DFT-HSE06 run on TlAgZnF₆ (P3̄1c, trigonal) finished: calculated lowest direct bandgap = 2.28 eV, calculated fundamental gap including spin–orbit effects = 2.22 eV, calculated minimum direct band gap with spin-orbit coupling = 2.22 eV
DFT-r2SCAN run on monoclinic lanthanum oxyorthosilicate finished: calculated lowest direct bandgap = 5.15 eV
DFT-HSE06 run on Mg₂GaPN₄ (Pmn2₁, orthorhombic) finished: calculated lowest direct bandgap = 4.05 eV
DFT-HSE06 run on Au2SnF8 (P-1) finished: calculated lowest direct bandgap = 3.14 eV, calculated fundamental gap including spin–orbit effects = 3.03 eV, calculated minimum direct band gap with spin-orbit coupling = 3.06 eV